Computed values

## intermetallic CoNiAg2Cu4 (Pm)
EAM (force field) results
cell volume: 106.4 Å³
number of formula units Z: 1
volume per atom: 13.30 Å³

## strontium aluminum niobium oxide (Sr2AlNbO6) (P4/mmm)
r²SCAN results
volume of the unit cell: 120.4 Å³
number of atoms in the cell: 10

## cesium zirconium fluoride (Cs2ZrF6) (R-3m)
r²SCAN results
cell volume (hexagonal axes): 1118 Å³
number of atoms in the cell: 54

## lead aluminum titanium oxide (PbAl2TiO6) (C2/c)
HSE results
unit cell volume: 536.8 Å³
number of atoms in the cell: 40

## cesium gold oxide (CsAuO) (I4/mmm)
GGA-PBEsol results
cell volume V (24 atoms): 625.7 Å³

## Ga2SiF6 (Fm-3m)
r2SCAN+rVV10 results
unit cell volume (36 atoms): 509.8 Å³
volume per atom: 14.16 Å³

## Rh2CuAl4 (P4/mmm)
r²SCAN results
conventional cell volume (7 atoms): 102.1 Å³

## lead iodide (PbI2) (P4_2/nmc)
GGA-PBE results
volume of the conventional unit cell (6 atoms): 261.2 Å³
volume per atom: 43.54 Å³

## strontium palladium phosphide (SrPd2P2) (I4/mmm)
r²SCAN results
unit cell volume (10 atoms): 176.4 Å³

## strontium lanthanum silver silicide (SrLaAg2Si2) (P-3m1)
r²SCAN results
cell volume: 146.5 Å³
number of formula units Z: 1
volume per atom: 24.42 Å³

## lanthanum nickel silicide (La2NiSi3) (Pmm2)
r²SCAN results
cell volume V (6 atoms): 126.3 Å³

## GdHfRe4 (P63mc)
r²SCAN results
cell volume: 215.3 Å³
number of atoms in the cell: 12

## Li2In2GeS6 (Cc)
LAK results
volume of the unit cell: 1043 Å³
number of atoms in the cell: 44

## ordered Ge1.5Si1.5N4 (R3)
GGA-PBE results
unit cell volume (hexagonal axes, 42 atoms): 452.1 Å³

## CaPdBN (P4/nmm)
PET-MAD-S 1.6 (machine-learned potential) results
unit cell volume (Z = 2): 107.4 Å³

## Ga2B2As2PSb (P2)
r²SCAN results
unit cell volume: 148.5 Å³
number of formula units Z: 1

## tin tungsten oxide (SnWO5) (Pm)
GGA-PBEsol results
unit cell volume: 179.4 Å³
number of formula units Z: 2

## potassium iron sulfide (KFe3S6) (I4/mcm)
r²SCAN results
volume of the conventional unit cell: 1049 Å³
number of formula units Z: 4
volume per atom: 26.22 Å³

## HfZrPtS6 (P3m1)
DFT-LDA results
unit cell volume: 176.3 Å³
number of formula units Z: 1
volume per atom: 19.59 Å³

## Ni2Sn2Al (P-3m1)
GGA-PBEsol results
conventional cell volume (Z = 1): 82.47 Å³

## nickel platinum boride (Ni6Pt10B) (I4/mmm)
r²SCAN results
volume of the unit cell: 464.4 Å³
number of atoms in the cell: 34

## MgPt2Si2 (C2/m)
r²SCAN results
unit-cell volume: 164.8 Å³
number of atoms in the cell: 10

## NbW3Ni4Ge4 (Pm)
GGA-PBEsol results
unit-cell volume: 161.1 Å³
number of formula units Z: 1

## RhIrO4 (P2/c)
r²SCAN results
unit cell volume: 124.6 Å³
number of formula units Z: 2

## scandium telluride (Sc2Te) (P4/nmm)
TM results
cell volume: 149.3 Å³
number of atoms in the cell: 6
volume per atom: 24.88 Å³

## manganese molybdenum nitride (MnMo2N3) (P4/mmm)
r²SCAN results
conventional cell volume: 65.16 Å³
number of atoms in the cell: 6

## Rb3OsO4 (I4/mmm)
r²SCAN results
unit cell volume (16 atoms): 320.5 Å³

## UAsTe (P4/nmm)
HSE results
volume of the unit cell: 152.1 Å³
number of atoms in the cell: 6
volume per atom: 25.34 Å³

## MnPo (P4/nmm)
r²SCAN results
unit cell volume: 130.5 Å³
number of atoms in the cell: 4
volume per atom: 32.62 Å³

## CoPt2Ni (Pmmm)
optB88-vdW results
conventional cell volume: 53.85 Å³
number of formula units Z: 1
volume per atom: 13.46 Å³

## intermetallic NbIr2Co (P4/mmm)
HSE results
cell volume: 54.86 Å³
number of atoms in the cell: 4

## MgPt5Si (P4/mmm)
r²SCAN results
unit-cell volume (Z = 1): 107.6 Å³
volume per atom: 15.37 Å³